First-principles data

Task: estimate the r²SCAN result for Ca2Ni9Ga (space group No. 65).
Answer: formation energy relative to the convex hull 7 meV/atom, cohesive energy of the solid 4.25 eV atom⁻¹, density of states at the Fermi energy 0.73 per eV per atom, Sommerfeld constant without mass enhancement 20.6 mJ/(mol K²) and density 6.88 g/cm3

Q: What does r²SCAN give for SrNiIn (space group No. 62)?
A: The formation energy relative to the convex hull is 123 meV/atom, the cohesive energy of the solid is 3.20 eV atom⁻¹, the density of states at the Fermi energy is 0.61 per eV per atom, the Sommerfeld constant without mass enhancement is 4.35 mJ/(mol K²) and the density is 6.22 g/cm3.

Q: What does r2SCAN+U give for quadruple perovskite DyCu3Fe4O12 (space group No. 204)?
A: The heat capacity at 50 K and constant volume is 46 J/(mol K), the heat capacity at 100 K and constant volume is 140 J/(mol K), the heat capacity at 200 K and constant volume is 296 J/(mol K), the heat capacity at 298 K and constant volume is 380 J/(mol K), the heat capacity at 600 K and constant volume is 464 J/(mol K) and the heat capacity at 1000 K and constant volume is 486 J/(mol K).

Q: What does r²SCAN give for Ni2PtSe4 (space group No. 2)?
A: The formation energy relative to the convex hull is 72 meV/atom, the cohesive energy of the solid is 3.91 eV atom⁻¹, the density of states at the Fermi energy is 0.53 per eV per atom, the Sommerfeld constant without mass enhancement is 8.75 mJ/(mol K²), the density is 8.14 g/cm3 and the formation energy per atom including spin-orbit coupling is -0.317 eV atom⁻¹.

Q: What does r2SCAN+U give for Y2NiFeO6 (space group P21/c)?
A: The formation energy relative to the convex hull is 12 meV/atom, the density of states at the Fermi energy is 0.12 per eV per atom, the Sommerfeld constant without mass enhancement is 2.9 mJ/(mol K²) and the density is 5.87 g/cm3.

Task: estimate the PBEsol+DMFT result for YCoNi3Sn6 (space group No. 8) (-2% (001) biaxial strain).
Answer: linear specific heat coefficient γ 18.34 mJ/(mol K²)

Task: estimate the PBEsol+DMFT result for Ta3V3Pt2 (space group No. 155).
Answer: linear specific heat coefficient γ 37.912 mJ/(mol K²)

Task: estimate the r²SCAN result for Pr3Co4Sn13 (space group No. 223) (remark: 4f levels left out).
Answer: formation energy relative to the convex hull 35 meV/atom, density of states at the Fermi energy 0.36 per eV per atom, Sommerfeld constant without mass enhancement 17.0 mJ/(mol K²), density 8.26 g/cm3 and formation energy per atom including spin-orbit coupling -0.280 eV atom⁻¹

Q: What does PBEsol+DMFT give for YFe2C6 (space group No. 162)?
A: The linear specific heat coefficient γ is 23.274 mJ/(mol K²).

Q: What does r2SCAN, harmonic, at constant volume give for La4As3 (space group I-43d)?
A: The constant-volume heat capacity at 298 K (r2SCAN, harmonic approximation) is 170.1 J/(mol K).

Task: estimate the r²SCAN result for rubidium hexafluoroniobate (RbNbF6) (space group No. 148).
Answer: heat capacity at 50 K and constant volume 64.8 J/(mol K), heat capacity at 100 K and constant volume 106.4 J/(mol K), heat capacity at 200 K and constant volume 147.2 J/(mol K), heat capacity at 298 K and constant volume 168.0 J/(mol K), heat capacity at 600 K and constant volume 189.6 J/(mol K) and heat capacity at 1000 K and constant volume 196.0 J/(mol K)

Q: What does r²SCAN give for NiSn with 4 of 10 Ni atoms replaced by Co?
A: The volume change relative to the constituent elements is -10.19 %, the formation energy (E_form) is -0.1495 eV/atom and the energy relative to competing phases is 0.0245 eV/atom.

Task: estimate the r²SCAN result for MnNiZn2 (space group No. 139).
Answer: formation energy relative to the convex hull 11 meV/atom, cohesive energy of the solid 2.90 eV atom⁻¹, density of states at the Fermi energy 0.45 per eV per atom, Sommerfeld constant without mass enhancement 4.24 mJ/(mol K²) and density 7.96 g/cm3

Task: estimate the r2SCAN+rVV10 result for glassy Ga11.6In11.2Sn11.2Zn4.6O61.3 (remark: a learned potential made the glass).
Answer: phonon entropy S_ph (T = 300 K) 2.50 k_B per atom and zero-point energy 65.8 meV/atom

Task: estimate the PBEsol+DMFT result for HfFe4Pd (space group No. 216) (sheared by +6.75% between the [110] and [001] axes).
Answer: linear specific heat coefficient γ 163.20 mJ/(mol K²)

Q: What does r2SCAN+rVV10, harmonic, at constant volume give for rhombohedral aluminum carbide (Al4C3)?
A: The constant-volume heat capacity at 298 K (r2SCAN, harmonic approximation) is 114.1 J/(mol K).
Experiment gives it a heat capacity of 117 J/(mol K) (298 K).

Q: What does r²SCAN give for Bi4O7 (space group No. 2)?
A: The heat capacity at 50 K and constant volume is 66 J/(mol K), the heat capacity at 100 K and constant volume is 129 J/(mol K), the heat capacity at 200 K and constant volume is 199 J/(mol K), the heat capacity at 298 K and constant volume is 232 J/(mol K), the heat capacity at 600 K and constant volume is 262 J/(mol K) and the heat capacity at 1000 K and constant volume is 270 J/(mol K).

Task: estimate the r²SCAN result for La6Mg5Zn (space group No. 65).
Answer: formation energy relative to the convex hull 11 meV/atom, cohesive energy of the solid 2.95 eV atom⁻¹, density of states at the Fermi energy 1.03 per eV per atom, Sommerfeld constant without mass enhancement 29.2 mJ/(mol K²) and density 4.62 g/cm3

Q: What does r2SCAN, quasi-harmonic to first order, at constant pressure, with the electrons' part, if any give for Ca2PrSi4 (space group No. 71)?
A: The r2SCAN isobaric heat capacity at room temperature is 163.8 J/(mol K).

Task: estimate the r²SCAN result for Ca7Sb3N2 (space group No. 65).
Answer: formation energy relative to the convex hull 76 meV/atom, cohesive energy of the solid 3.84 eV atom⁻¹, density of states at the Fermi energy 0.35 per eV per atom, Sommerfeld constant without mass enhancement 9.8 mJ/(mol K²), density 3.86 g/cm3 and formation energy per atom including spin-orbit coupling -1.191 eV atom⁻¹

Task: estimate the PBEsol+DMFT result for SrVNiAs2 (space group I-4m2).
Answer: linear specific heat coefficient γ 35.005 mJ/(mol K²)

Q: What does PET-MAD, harmonic, on a structure that the potential relaxed and DFT didn't give for NiSc2O5 (space group No. 12)?
A: The MLIP ratio of the top to the bottom of the first phonon gap (1 if gapless) is 1, the vibrational zero-point energy calculated with a machine learning force field is 75.6 meV/atom and the vibrational entropy at 298 K from a machine-learning potential is 116.0 J/(mol K).

Q: What does r²SCAN give for Y3AgGeS7 (space group No. 173)?
A: The heat capacity at 50 K and constant volume is 73 J/(mol K), the heat capacity at 100 K and constant volume is 164 J/(mol K), the heat capacity at 200 K and constant volume is 247 J/(mol K), the heat capacity at 298 K and constant volume is 272 J/(mol K), the heat capacity at 600 K and constant volume is 293 J/(mol K) and the heat capacity at 1000 K and constant volume is 296 J/(mol K).

Q: What does PBEsol+DMFT give for Ni6ZnPb (space group P-6m2)?
A: The linear specific heat coefficient γ is 56.768 mJ/(mol K²).